At the r2SCAN level, Ga7Al9SiAs15 in R3m shows a modulus of rigidity of 39 GPa and an E-modulus of 99 GPa. At the r2SCAN level, Sn6Ir4La in I-42m shows a modulus of rigidity of 60.6 GPa, an E-modulus of 158 GPa, a Poisson's ratio of 0.30, a density ρ of 11.2 g/cm^3, an incompressibility K of 133 GPa and a universal anisotropy of 0.50. At the r2SCAN+rVV10 and HSE06 level, EuIBr in Pnma shows a highest infrared-active longitudinal optical mode frequency of 153 cm^-1. At the r2SCAN level, Al4ZnIr3Ca2 in P-4m2 shows a calcium electric field gradient (V_zz) of 2.02 ×10²¹ V/m², a calcium electric field gradient (EFG) asymmetry parameter of 0.27, a Ca NQCC (absolute value) of 1.99 MHz, a highest Ca NQR frequency of 0.423 MHz, a zinc electric field gradient (V_zz) of 4.51 ×10²¹ V/m² and a zinc electric field gradient (EFG) asymmetry parameter of 0.00. At the r2SCAN level, SrRbGe2 in Cmcm shows a calculated E_gap of 0.00 eV. At the r2SCAN+U level, Mo2MgO5 (100) in Cmcm (terminated by half a plane of Mo2MgO5 over Mo2MgO5) shows an E_SS − E_V (filled surface states) of 0.10 eV, an unoccupied surface-state depth (E_c − E_ss) of 0.48 eV and an average surface stress (f_xx + f_yy)/2 (positive in tension) of 1.4 N/m. According to r2SCAN, Ir4MgY2Ge3 in P-4m2 has an average volume per atom of 18.0 Å³/atom. According to r2SCAN, HgCa2NaF8 in Pmmm has a separation of the two highest valence bands in the VBM spin channel of 0.11 eV. According to r2SCAN, VRbO3 in Pbcm (at 300 K) has a 90% thermal conductivity accumulation frequency of 790 cm^-1. According to HSE06, AgNiGaF6 in P-31c has a largest unsigned sphere-projected magnetic moment among nickel sites of 1.76 μ_B. According to r2SCAN with HSE06 band edges, O vacancy in wolframite-type ScNbO4 in P2/c (site 4g at 0.28 0.39 0.06) (remark: further charges may be stable) has an emission bandwidth at 300 K for hole capture by a center of charge +1 of 0.66 eV. According to r2SCAN, ZnPd6Y in P4/mmm has a modulus of rigidity of 40.1 GPa, an E-modulus of 110 GPa, a Poisson's ratio of 0.38, a density ρ of 10.4 g/cm^3, an incompressibility K of 149 GPa and a universal anisotropy of 2.6. According to PBEsol, Cu2HfTiGe4 in P4mm has a softest optical mode frequency at q = 0 (negative if unstable) of 96.74 cm^-1, a ρ_ab (phonon-limited, 300 K) of 23.06 μΩ·cm, a phonon-induced electrical resistivity in the c direction at 300 K of 37.98 μΩ·cm, an electron-phonon coupling strength λ of 0.407 and a mean free path of electrons at 300 K of 6.176 nm. According to r2SCAN, YLaSi in P4/nmm has a free-carrier plasma frequency of 2.34 eV, a √⟨v_F²⟩ of 3.37 ×10⁵ m/s, a λ × ρ_0 of 32.2 ×10⁻¹⁶ Ω m², a plasma frequency along the direction where it is lowest of 2.30 eV, a maximum plasma frequency of 2.43 eV and a resistivity scaling figure of merit ρλ for the best axis of 29.7 ×10⁻¹⁶ Ω m². According to HSE06, RhLaP in I41md has a softest optical mode frequency at q = 0 (negative if unstable) of 86.59 cm^-1. According to r2SCAN+rVV10, a random alloy of In0.875Co0.125Sb in F-43m has an average first-neighbour In–Sb interatomic distance of 2.82 Å and an average first-neighbour Co–Sb interatomic distance of 2.55 Å. At the r2SCAN+rVV10 level, SiO2-P2O5-Y2O3 glass (molar ratio 83:10.5:6.4) (remark: a learned potential made the glass; this method failed its lab check; its conductivities tend to be low) shows an Allen–Feldman thermal conductivity κ_AF at 300 K of 0.756 W/m·K and a thermal diffusivity a (T = 300 K) of 0.427 mm²/s. At the r2SCAN level, Fr2RuO2F4 in C2/m shows a formation energy of -2.13 eV/atom. According to rev-vdW-DF2, TiNb3C4 in Cmmm has a calculated E_gap of 0.00 eV. At the r2SCAN shifted to the HSE06 gap level, SnCrAgSe2S2 in Imm2 shows a calculated absorption onset relative to the band gap of 0.07 eV, a direct absorption onset at α = 10 μm⁻¹ of 2.09 eV, an α at 589 nm (direct transitions only) of 11 per μm and a η_max of an ideal 0.5 μm thick solar cell (direct transitions only) of 25.3 %. At the r2SCAN level, GaBi2SbTe6 in Cm (remark: doubtful: it includes the strain energy of another functional's geometry) shows a formation energy of -0.21 eV/atom. According to r2SCAN + SOC, ordered Ba0.8Ca0.2F2 in I4/m has a SOC-induced valence-band spin splitting of 0.00 meV, a linear spin-splitting coefficient for holes of 0.00 eV Å, a conduction band spin-splitting energy of 0.00 meV and a k-linear conduction-band spin-splitting coefficient of 0.00 eV Å. At the HSEsol level, TiSc4N5 (110) in I4/mmm (8.8 Å film) (remark: doubtful: it includes the strain energy of another functional's geometry) shows a surface energy σ of 1.41 J/m2. At the SevenNet-0 (machine-learned potential) level, TiTaZnC in R3m (remark: without LO-TO splitting) shows a highest optical phonon frequency at Γ of 570 cm^-1.